Formula	Space group	Method	Result
ScIrTiSi₂	C2/m	r2SCAN	unit cell volume 319.5 Å³; number of formula units Z 4
K2CuF2Br2	C2/m	PBEsol+U	unit cell volume 303.8 Å³; number of atoms in the cell 14
ordered Mg₁.₅Zn₀.₅Si	Pn3̄m	HISS	unit cell volume (12 atoms) 241.3 Å³
CsCuBr₂	P4/nmm	HSE06	unit cell volume 262.2 Å³; number of formula units Z 2
GdTiO₃	Pm3̄m	MACE-MPA-0 (machine-learned potential)	unit cell volume 60.08 Å³; number of formula units Z 1; volume per atom 12.02 Å³
ZrSiO4	I41/amd	r2SCAN+D4	unit cell volume (24 atoms) 261.4 Å³
Dy₃Fe₆Ge₅	Immm	r2SCAN	unit cell volume 464.0 Å³; number of atoms in the cell 28
K₅Co₂S₄Br	I4mm	PET-OMat-S (machine-learned potential)	unit cell volume 666.5 Å³; number of atoms in the cell 24
Ba3La6CoCu2	P-31c	MACE-MPA-0 (machine-learned potential)	unit cell volume (Z = 2) 923.8 Å³
Cs3MnSiO5	Pmc21	r2SCAN+U	unit cell volume 432.4 Å³; number of atoms in the cell 20; volume per atom 21.62 Å³
Mg2CrWO6	P1	r2SCAN+U	unit cell volume 103.5 Å³; number of formula units Z 1; volume per atom 10.35 Å³
TiMo4	R-3m	r2SCAN	unit cell volume (hexagonal axes, 15 atoms) 234.1 Å³
K₂SrCaBi₂	P4̄m2	PBE	unit cell volume 265.2 Å³; number of formula units Z 1
K₂PtF₄Cl₂	I4/mmm	r2SCAN-L	unit cell volume 338.0 Å³; number of atoms in the cell 18; volume per atom 18.78 Å³
H₄MnAs₃NS₆	R3	PBEsol	unit cell volume (hexagonal axes) 759.4 Å³; number of formula units Z 3
orthorhombic Sr2Si	Pnma	r2SCAN	unit cell volume (12 atoms) 400.2 Å³
CrNb2Se2S4	Pm	r2SCAN+rVV10	unit cell volume (Z = 2) 360.2 Å³
TiMnPd₂	I4/mmm	r2SCAN	unit cell volume 120.2 Å³; number of atoms in the cell 8
Zn4S2SeTe	I-42m	Stillinger-Weber (force field)	unit cell volume 365.3 Å³; number of formula units Z 2
Li4CrMnO6	C2/c	PBE+U	unit cell volume 416.2 Å³; number of atoms in the cell 48
PdRu₅Ge₃	Amm2	HSE06	unit cell volume 256.4 Å³; number of atoms in the cell 18
HfZrSi	Ima2	r2SCAN	unit cell volume (Z = 4) 227.7 Å³
TaRh	P4/mmm	LDA	unit cell volume (2 atoms) 30.22 Å³
Mn6Ga2C	Fm-3m	optPBE-vdW	unit cell volume (Z = 4) 422.8 Å³
In3Al3P3Sb2As	Pmm2	PET-MAD-S 1.6 (machine-learned potential)	unit cell volume (Z = 1) 312.0 Å³
ScNb₂Si₂	P4/mbm	LDA	unit cell volume 159.1 Å³; number of formula units Z 2
GdIr3B2	P6/mmm	r2SCAN	unit cell volume (6 atoms) 80.34 Å³
CsZnPO4	P-3	r2SCAN	unit cell volume 232.4 Å³; number of atoms in the cell 14
Pd₇Cu	Fm3̄m	EAM (force field)	unit cell volume 461.8 Å³; number of atoms in the cell 32
BaCa₂Sn₃O₉	P4/mmm	rigid-ion Morse (force field)	unit cell volume (Z = 1) 199.6 Å³
YZnPS	R3̄m	HSE06+D3(BJ)	unit cell volume (hexagonal axes, Z = 6) 499.4 Å³; volume per atom 20.81 Å³
Zr₂Sn	I4/mmm	MACE-MPA-0 (machine-learned potential)	unit cell volume 134.6 Å³; number of formula units Z 2